Calculated properties

Fd-3m La2Hf2O7(110) on Fm-3m ThO2(110) was studied in r2SCAN+rVV10 with HSE06 band edges, where its valence offset (film less substrate) equals -0.35 eV and its conduction offset (film less substrate) equals -0.47 eV.

the Nd2O2Te(101) [I4/mmm]/CaSO4(001) [Cmcm] interface, lattice match 2 was studied in r2SCAN+rVV10 with HSE06 band edges (remark: 4f levels left out), where its valence offset (film less substrate) equals 3.80 eV and its conduction offset (film less substrate) equals -2.24 eV.

P42/mnm GeO2(110) on Cmc21 Ag2GeS3(010) was studied in r2SCAN+rVV10 with HSE06 band edges, where its valence offset (film less substrate) equals -2.35 eV and its conduction offset (film less substrate) equals -0.22 eV.

Pbca PdS2(001) on P4/nmm WO3(001) was studied in r2SCAN+rVV10 with HSE06 band edges, where its valence offset (film less substrate) equals 2.02 eV and its conduction offset (film less substrate) equals 1.27 eV.

the Sb2S3(100) [Pnma]/AgInSe2(101) [I-42d] interface was studied in r2SCAN+rVV10 with HSE06 band edges, where its valence offset (film less substrate) equals -0.252 eV and its conduction offset (film less substrate) equals 0.650 eV.

the GaSe(0001) [P6_3/mmc]/NaTlO2(10-11) [R-3m] interface was studied in r2SCAN+rVV10 with HSE06 band edges, where its valence offset (film less substrate) equals 0.49 eV and its conduction offset (film less substrate) equals 0.46 eV.

Within r2SCAN+rVV10 with HSE06 band edges, the Ge(111) [Fd-3m]/Y2SiO5(10-1) [C2/c] interface is found to have a valence offset (film less substrate) of 3.47 eV and a conduction offset (film less substrate) of -2.42 eV.

Within r2SCAN+rVV10 with HSE06 band edges, Ia-3d Gd3Ga5O12(110) on P-4m2 AlInAs2(112) [zincblende (110)] (remark: 4f levels left out) is found to have a valence offset (film less substrate) of -2.41 eV and a conduction offset (film less substrate) of 1.39 eV.

Fm-3m PbSe(110) on F-43m InAs(110), fit 3 was studied in r2SCAN+rVV10 with HSE06 band edges, where its valence offset (film less substrate) equals -0.0505 eV and its conduction offset (film less substrate) equals -0.0306 eV.

Within r2SCAN+rVV10 with HSE06 band edges, the InPO4(010) [Cmcm]/CaO(100) [Fm-3m] interface is found to have a valence offset (film less substrate) of -2.98 eV and a conduction offset (film less substrate) of -3.76 eV.

Within r2SCAN+rVV10 with HSE06 band edges, the MgCN2(01-12) [R-3m]/CaWO4(001) [I4_1/a] interface is found to have a valence offset (film less substrate) of 2.54 eV and a conduction offset (film less substrate) of 1.99 eV.

Within r2SCAN+rVV10 with HSE06 band edges, the SrSb2O6(10-11) [P-31m]/CdZnTe2(100) [P-4m2] [zincblende (110)] interface is found to have a valence offset (film less substrate) of -3.39 eV and a conduction offset (film less substrate) of -0.07 eV.

the InGaP2(100) [P-4m2] [zincblende (110)]/ZnSe(110) [F-43m] interface was studied in r2SCAN+rVV10 with HSE06 band edges (remark: not checked against measurements), where its valence offset (film less substrate) equals 0.59 eV and its conduction offset (film less substrate) equals 0.02 eV.

the CaO(100) [Fm-3m]/La2O2Te(101) [I4/mmm] interface was studied in r2SCAN+rVV10 with HSE06 band edges, where its valence offset (film less substrate) equals -2.01 eV and its conduction offset (film less substrate) equals 0.687 eV.

the HfO2(110) [Pca2_1]/P2O5(100) [Pnma] interface was studied in r2SCAN+rVV10 with HSE06 band edges, where its valence offset (film less substrate) equals 4.09 eV and its conduction offset (film less substrate) equals 2.53 eV.

Within r2SCAN+rVV10 with dielectric-dependent hybrid r2SCAN band edges, the AlInP2(100) [P-4m2] [zincblende (110)]/CdS(110) [F-43m] interface (remark: not checked against measurements) is found to have a valence offset (film less substrate) of 1.03 eV and a conduction offset (film less substrate) of 0.80 eV.

I41/a SrWO4(101) on R3m MoS2(0001) was studied in r2SCAN+rVV10 with HSE06 band edges, where its valence offset (film less substrate) equals -1.19 eV and its conduction offset (film less substrate) equals 3.35 eV.

Within r2SCAN+rVV10 with HSE06 band edges, the GaP(110) [F-43m]/ZnS(110) [F-43m] interface is found to have a valence offset (film less substrate) of 1.13 eV and a conduction offset (film less substrate) of -0.06 eV. In experiments on the interface of ZnS with GaP, the valence band offset is 0.83 eV (GaP's edge is the higher).

Fm-3m NaCl(100) on Fm-3m CaF2(111) was studied in r2SCAN+rVV10 with HSE06 band edges, where its valence offset (film less substrate) equals 2.46 eV and its conduction offset (film less substrate) equals -0.347 eV.

Within r2SCAN+rVV10 with HSE06 band edges, F-43m AlSb(100) on F-43m GaSb(100), fit 2 is found to have a valence offset (film less substrate) of -0.50 eV. In the lab, the interface of GaSb with AlSb shows a valence band offset of 0.4 eV (in size, superlattice, photoemission).

Within r2SCAN+rVV10 with HSE06 band edges, the SnS2(0001) [P-3m1]/MgF2(110) [P4_2/mnm] interface, lattice match 2 is found to have a valence offset (film less substrate) of 4.06 eV and a conduction offset (film less substrate) of -3.29 eV.

the HfSe2(0001) [P-3m1]/TiO2(101) [I4_1/amd] interface was studied in r2SCAN+rVV10 with HSE06 band edges, where its valence offset (film less substrate) equals 2.41 eV and its conduction offset (film less substrate) equals -0.183 eV.

Within r2SCAN+rVV10 with HSE06 band edges, the ZnGeAs2(110) [I-42d]/Si(110) [Fd-3m] interface (remark: not checked against measurements) is found to have a valence offset (film less substrate) of 0.23 eV and a conduction offset (film less substrate) of 0.13 eV.

the CdS(10-10) [P6_3mc]/CaZn2P2(0001) [P-3m1] interface was studied in r2SCAN+rVV10 with HSE06 band edges, where its valence offset (film less substrate) equals -1.16 eV and its conduction offset (film less substrate) equals -0.46 eV.

I4/mmm BaO2(001) on F-43m GaN(110) was studied in r2SCAN+rVV10 with HSE06 band edges, where its valence offset (film less substrate) equals -0.673 eV and its conduction offset (film less substrate) equals 0.180 eV.

the SnSe(010) [Cmcm]/NdPdBi(100) [F-43m] interface was studied in r2SCAN+rVV10 with HSE06 band edges (remark: 4f levels left out), where its valence offset (film less substrate) equals -0.81 eV and its conduction offset (film less substrate) equals -0.54 eV.

Within r2SCAN+rVV10 with HSE06 band edges, P4/nmm ThOS(001) on F-43m InSb(110) is found to have a valence offset (film less substrate) of -1.83 eV and a conduction offset (film less substrate) of -0.08 eV.

the SnTe(100) [Fm-3m]/YN(100) [Fm-3m] interface was studied in r2SCAN+rVV10 with HSE06 band edges, where its valence offset (film less substrate) equals 0.907 eV and its conduction offset (film less substrate) equals 0.0974 eV.

the SrHCl(101) [P4/nmm]/TaON(111) [P2_1/c] interface was studied in r2SCAN+rVV10 with HSE06 band edges, where its valence offset (film less substrate) equals 0.0915 eV and its conduction offset (film less substrate) equals 2.06 eV.

the InGaAs2(112) [P-4m2] [zincblende (110)]/InGaP2(112) [P-4m2] [zincblende (110)] interface, lattice match 2 was studied in r2SCAN+rVV10 (remark: not checked against measurements), where its valence offset (film less substrate) equals 0.42 eV and its conduction offset (film less substrate) equals -0.73 eV.

Within r2SCAN+rVV10 with HSE06 band edges, the WS2(0001) [P6_3/mmc]/AgAlTe2(103) [I-42d] interface is found to have a valence offset (film less substrate) of -0.19 eV and a conduction offset (film less substrate) of -0.65 eV.

the SiO2(10-10) [P3_221]/FeAs2(010) [Pnnm] interface was studied in r2SCAN+rVV10 with HSE06 band edges, where its valence offset (film less substrate) equals -3.05 eV and its conduction offset (film less substrate) equals 3.49 eV.